First-principles data

formula	symmetry	case	theory	remark	result
Ba4InTaO8	Cmmm	p-type transport	r2SCAN+SOC	-	Seebeck coefficient at 600 K (doping 1e+18 per cm³) 799 μV/K; Seebeck coefficient at 600 K (doping 1e+19 per cm³) 601 μV/K; Seebeck coefficient at 600 K (doping 1e+20 per cm³) 405 μV/K; Seebeck coefficient at 600 K (doping 1e+21 per cm³) 222 μV/K
2H delafossite AgInO2	-	p-type transport	r2SCAN+SOC	The undoped crystal's own electrons and holes change the coefficient by 10 μV/K or more up to 10¹⁸ per cm³ at 600 K and up to 10¹⁹ at 900 K, and the second set's often at heavier doping and lower temperature too. Those values, of which some even have their sign reversed, hang on the gap, and on giving electrons and holes the same relaxation time. r2SCAN usually makes a gap too narrow. HSE06 gives these bands a gap of 1.64 eV	Seebeck coefficient at 600 K (doping 1e+18 per cm³) 690 μV/K; Seebeck coefficient at 600 K (doping 1e+19 per cm³) 629 μV/K; Seebeck coefficient at 600 K (doping 1e+20 per cm³) 432 μV/K; Seebeck coefficient at 600 K (doping 1e+21 per cm³) 231 μV/K
CsKNa2Li12Si4O16	I4/m	electrons	HSE06+SOC	-	Seebeck coefficient at 600 K (doping 1e+18 per cm³) -502 μV/K; Seebeck coefficient at 600 K (doping 1e+19 per cm³) -306 μV/K; Seebeck coefficient at 600 K (doping 1e+20 per cm³) -130 μV/K
Te2SO7	Pmn21	p-type transport	r2SCAN+SOC	-	Seebeck coefficient at 600 K (doping 1e+18 per cm³) 733 μV/K; Seebeck coefficient at 600 K (doping 1e+19 per cm³) 534 μV/K; Seebeck coefficient at 600 K (doping 1e+20 per cm³) 338 μV/K; Seebeck coefficient at 600 K (doping 1e+21 per cm³) 150 μV/K
Hf2TiPd4As4	Pm	conduction-band electrons	r2SCAN+SOC	The undoped crystal's own electrons and holes change the coefficient by 10 μV/K or more up to 10²⁰ per cm³ at 300 K, up to 10²¹ at 600 K and up to 10²¹ at 900 K, and the second set's often at heavier doping and lower temperature too. Those values, of which some even have their sign reversed, hang on the overlap, and on giving electrons and holes the same relaxation time. r2SCAN can close a real gap. HSE06 gives these bands no gap	Seebeck coefficient at 600 K (doping 1e+18 per cm³) 20 μV/K; Seebeck coefficient at 600 K (doping 1e+19 per cm³) 19 μV/K; Seebeck coefficient at 600 K (doping 1e+20 per cm³) 6 μV/K; Seebeck coefficient at 600 K (doping 1e+21 per cm³) -51 μV/K
LiCa4B3N6	Im-3m	holes	r2SCAN+SOC	-	Seebeck coefficient at 600 K (doping 1e+18 per cm³) 657 μV/K; Seebeck coefficient at 600 K (doping 1e+19 per cm³) 459 μV/K; Seebeck coefficient at 600 K (doping 1e+20 per cm³) 266 μV/K; Seebeck coefficient at 600 K (doping 1e+21 per cm³) 103 μV/K
triclinic BiNbO4	-	p-type transport	r2SCAN+SOC	-	Seebeck coefficient at 600 K (doping 1e+18 per cm³) 664 μV/K; Seebeck coefficient at 600 K (doping 1e+19 per cm³) 465 μV/K; Seebeck coefficient at 600 K (doping 1e+20 per cm³) 268 μV/K; Seebeck coefficient at 600 K (doping 1e+21 per cm³) 80 μV/K
ordered Hg0.75Zn0.25S	P-43m	conduction-band electrons	r2SCAN+SOC	The undoped crystal's own electrons and holes change the coefficient by 10 μV/K or more up to 10¹⁸ per cm³ at 600 K and up to 10¹⁸ at 900 K, and the second set's often at heavier doping and lower temperature too. Those values hang on the gap, and on giving electrons and holes the same relaxation time. r2SCAN usually makes a gap too narrow. HSE06 gives these bands a gap of 1.04 eV	Seebeck coefficient at 600 K (doping 1e+18 per cm³) -234 μV/K; Seebeck coefficient at 600 K (doping 1e+19 per cm³) -103 μV/K